{"formula": "Fe2PtNi", "sg": "Pmmm", "xc": "WC", "total spin moment [μB/formula unit]": 6.53}
{"formula": "Gd4O4Se3", "sg": "Amm2", "xc": "DFT-r2SCAN", "total spin moment [μB/formula unit]": 0.00}
{"formula": "Fe5PtNi4", "sg": "P4/mmm", "xc": "DFT-r2SCAN", "remark": "another spin order may be lower", "total spin moment [μB/formula unit]": 17.46}
{"formula": "NaBeB3O6", "sg": "C222_1", "xc": "DFT-r2SCAN", "total spin moment [μB/formula unit]": 0.00}